Computed values

formula & symmetry & method & density of states within about 0.2 eV of the Fermi level [states/eV per atom] & shear modulus (Hill average) [GPa] & Young's modulus (Hill average) [GPa] & elastic constant C11 [GPa] & elastic constant C12 [GPa] & elastic constant C13 [GPa] \\
\hline
Ti3NbRu2 & P4/mmm & r2SCAN & 0.635 & 84.87 & 221.2 & 364.0 & 117.6 & 119.2 \\